First-principles data

1. CuMg in P4mm: DFT-PBEsol cell volume (6 atoms) 93.36 Å³
2. Sm2Pt2Pb in P4/mbm: DFT-PBE unit cell volume (Z = 2) 239.3 Å³
3. Sn6Si3Ge in R3m: r²SCANh unit-cell volume (hexagonal axes) 862.7 Å³, number of formula units Z 3
4. Sn3NiCu2S8 in R-3m: DFT-r2SCAN volume of the unit cell (hexagonal axes, 42 atoms) 824.0 Å³, volume per atom 19.62 Å³
5. CS2 in Cmce: rVV10 volume of the unit cell (Z = 4) 297.3 Å³
6. Na2ZnSiTe4 in I-4: PET-OMat-S (machine-learned potential) volume of the unit cell (16 atoms) 545.1 Å³
7. NbLi3O4 in Pmn2_1: PBE0 cell volume V (Z = 2) 179.5 Å³
8. Cu6Pt in R-3: HISS unit cell volume (hexagonal axes) 261.9 Å³, number of formula units Z 3, volume per atom 12.47 Å³
9. AuAgLa in P-62m: DFT-r2SCAN unit cell volume (9 atoms) 217.4 Å³
10. Ga4InAs2P3 in P1: GFN1-xTB (tight binding) volume of the conventional unit cell 233.4 Å³, number of atoms in the cell 10
11. Cs2TiSnW2O16As2 in P3: DFT-r2SCAN cell volume 433.9 Å³, number of atoms in the cell 24, volume per atom 18.08 Å³
12. InLaSi2 in P-3m1: DFT-HSE06 unit cell volume 188.5 Å³, number of atoms in the cell 8
13. Cr2W2PN3 in P3m1: DFT-PBE unit cell volume 81.78 Å³, number of formula units Z 1
14. Au2Ga2Se3Te in P3m1: PBE+D3(BJ) unit cell volume 195.8 Å³, number of formula units Z 1
15. Mo4W5Nb in P4/mmm: DFT-r2SCAN volume of the unit cell 159.7 Å³, number of atoms in the cell 10
16. Cd2HgCs3As3 in P-62m: HSEsol unit cell volume (9 atoms) 303.9 Å³
17. URa2S4 in Pbam: r²SCAN+rVV10 unit cell volume (14 atoms) 435.4 Å³, volume per atom 31.10 Å³
18. GeSn2Te3 in P-3m1: PET-OMat-S (machine-learned potential) conventional cell volume 184.9 Å³, number of atoms in the cell 6
19. In6P4SbAs in C2: DFT-PBE volume of the unit cell 683.6 Å³, number of formula units Z 2, volume per atom 28.48 Å³
20. Zn5Sr in F-43m: PET-OMAD-S (machine-learned potential) volume of the unit cell 433.3 Å³, number of atoms in the cell 24
21. Ni4TiZrHfAs4 in Pm: DFT-PBEsol conventional cell volume 166.1 Å³, number of atoms in the cell 11, volume per atom 15.10 Å³
22. Gd2S2Te in I4/mmm: DFT-PBEsol conventional cell volume (10 atoms) 262.2 Å³
23. ZnRuZr2 in P4/mmm: DFT-PBEsol unit cell volume 69.58 Å³, number of formula units Z 1
24. CuLa2Ge3 in P-6m2: DFT-r2SCAN unit cell volume (6 atoms) 137.5 Å³, volume per atom 22.92 Å³
25. CuRhYLa in Amm2: DFT-r2SCAN unit-cell volume (Z = 2) 181.2 Å³
26. Al2TaHf3C2 in P3m1: DFT-r2SCAN cell volume V (Z = 1) 127.0 Å³
27. TiSe in P-6m2: GFN1-xTB (tight binding) volume of the unit cell (Z = 1) 36.21 Å³, volume per atom 18.10 Å³
28. WC-type MoP: PW91 unit cell volume (Z = 1) 29.41 Å³
29. KLaZr2O6 in Amm2: MACE-MPA-0 (machine-learned potential) volume of the unit cell 294.9 Å³, number of atoms in the cell 20
30. BeHF in I2_12_12_1: optPBE-vdW cell volume 126.0 Å³, number of formula units Z 4, volume per atom 10.50 Å³
31. Ga2Cu2GeSiS8 in C2: DFT-HSE06 unit-cell volume 564.2 Å³, number of formula units Z 2, volume per atom 20.15 Å³
32. Co8BC3 in C2/m: DFT-PBEsol (remark: doubtful: it relaxed to a cell whose proportions differ from the given one's by over 8%) cell volume (24 atoms) 213.0 Å³, volume per atom 8.876 Å³